DFT results

- orthorhombic CoFeO12Ta4 (#65): r2SCAN+U splitting between the top valence band and the next same-spin band 0.90 eV